Task: estimate the PBEsol+DMFT result for ScTiB4 (scandium titanium boride) (space group #71).
Answer: electronic heat capacity coefficient γ 3.480 mJ/(mol K²)

Q: What does PBEsol+DMFT give for Ti2O (space group Pnnm)?
A: The electronic heat capacity coefficient γ is 3.528 mJ/(mol K²).

Q: What does PBEsol+DMFT give for ZrNbAs2 (space group P63mc)?
A: The electronic heat capacity coefficient γ is 6.164 mJ/(mol K²).

Task: estimate the PBEsol+DMFT result for Ni8SbP2 (space group #12).
Answer: electronic heat capacity coefficient γ 16.15 mJ/(mol K²)

Task: estimate the PBEsol+DMFT result for SnSiFe6Ge4 (space group #191).
Answer: electronic heat capacity coefficient γ 209.8 mJ/(mol K²)

Task: estimate the PBEsol+DMFT result for MgZr2Rh intermetallic (space group #99) (ε = +1.5% along [110], all other strain components zero).
Answer: electronic heat capacity coefficient γ 4.348 mJ/(mol K²)

Q: What does PBEsol+DMFT give for NbCo8 intermetallic (space group #139)?
A: The electronic heat capacity coefficient γ is 104.22 mJ/(mol K²).

Task: estimate the PBEsol+DMFT result for Sc4RuAu2Ga (space group R-3m).
Answer: electronic heat capacity coefficient γ 12.048 mJ/(mol K²)

Task: estimate the PBEsol+DMFT result for the (110) surface of RuIr5 (space group P4/mmm) (7.6 Å film).
Answer: electronic heat capacity coefficient γ 23.370 mJ/(mol K²)

Q: What does PBEsol+DMFT give for HfZrVSe6 (space group R3) (on the lattice of HfZrVS6)?
A: The electronic heat capacity coefficient γ is 36.432 mJ/(mol K²).

Task: estimate the PBEsol+DMFT result for Cr2Rh3 intermetallic (space group #139) (shear strain of +2.25% between the [110] and [001] directions).
Answer: electronic heat capacity coefficient γ 16.325 mJ/(mol K²)

Task: estimate the PBEsol+DMFT result for alpha-Sr2VO4 (space group #139).
Answer: electronic heat capacity coefficient γ 33.656 mJ/(mol K²)

Q: What does PBEsol+DMFT give for a (100) film of RhNi3 (about 8 Å thick ({0001} on the underlying hexagonal axes))?
A: The electronic heat capacity coefficient γ is 58.44 mJ/(mol K²).

Q: What does PBEsol+DMFT give for Nb8Cr intermetallic (space group #139)?
A: The electronic heat capacity coefficient γ is 34.119 mJ/(mol K²).

Q: What does PBEsol+DMFT give for Ti8V3CrIr4 intermetallic (space group #221)?
A: The electronic heat capacity coefficient γ is 114.50 mJ/(mol K²).

Task: estimate the PBEsol+DMFT result for TaWMoAs3 (tantalum tungsten molybdenum arsenide) (space group #146) (using the TaWMoP3 cell parameters).
Answer: electronic heat capacity coefficient γ 7.206 mJ/(mol K²)

Task: estimate the PBEsol+DMFT result for Y3Co7Pt2 intermetallic (space group #166).
Answer: electronic heat capacity coefficient γ 113.08 mJ/(mol K²)

Q: What does PBEsol+DMFT give for Ru3Ga intermetallic (space group #225) (using the Co3Ga cell parameters)?
A: The electronic heat capacity coefficient γ is 14.788 mJ/(mol K²).

Task: estimate the PBEsol+DMFT result for CoAg2AuIn2 intermetallic (space group #115) (using the CoPd2AuIn2 cell parameters).
Answer: electronic heat capacity coefficient γ 9.342 mJ/(mol K²)

Task: estimate the PBEsol+DMFT result for Mo3Ir2Cu3 intermetallic (space group #155).
Answer: electronic heat capacity coefficient γ 20.384 mJ/(mol K²)

Task: estimate the PBEsol+DMFT result for VSi4C5 (space group #160).
Answer: electronic heat capacity coefficient γ 12.67 mJ/(mol K²)

Task: estimate the PBEsol+DMFT result for the (10-10) surface of VSn intermetallic (space group #191) (thickness t = 12.5 Å).
Answer: electronic heat capacity coefficient γ 5.818 mJ/(mol K²)

Task: estimate the PBEsol+DMFT result for RhNi4 intermetallic (space group #87).
Answer: electronic heat capacity coefficient γ 54.65 mJ/(mol K²)

Q: What does PBEsol+DMFT give for MgZrMn4 intermetallic (space group #216)?
A: The electronic heat capacity coefficient γ is 33.888 mJ/(mol K²).